Compound, Space group, Case, Theory, Result
Sn4SSe2Te, Cmmm, -, SevenNet-0 (machine-learned potential), lowest zone-center optical phonon frequency (negative if imaginary) -65.60 1/cm
CdPtH6, R-3, -, r2SCAN, lowest zone-center optical phonon frequency (negative if imaginary) 25.75 1/cm
BaYPd2Ga2, P-3m1, -, PBEsol, lowest zone-center optical phonon frequency (negative if imaginary) 55.10 1/cm; phonon-limited in-plane resistivity ρ_ab at room temperature 32.19 μΩ-cm; phonon-induced electrical resistivity in the c direction at room temperature 82.48 μΩ-cm; λ_e-ph 0.569; electronic mean free path at room temperature 3.808 nm
NbCo2Cu, Fm-3m, -0.75% biaxial strain in the (001) plane, HSE06, lowest zone-center optical phonon frequency (negative if imaginary) 208.3 1/cm
PtGeTe, Pmn2_1, -, PET-MAD-S 1.6 (machine-learned potential), lowest zone-center optical phonon frequency (negative if imaginary) 81.54 1/cm
GdTaSbO, P4/nmm, -, SevenNet-l3i5 (machine-learned potential), lowest zone-center optical phonon frequency (negative if imaginary) 34.38 1/cm
Mg3Au2Ag, P4/mmm, -, SevenNet-l3i5 (machine-learned potential), lowest zone-center optical phonon frequency (negative if imaginary) 49.01 1/cm
SbRhF6, R-3, -, r2SCAN, lowest zone-center optical phonon frequency (negative if imaginary) 117.6 1/cm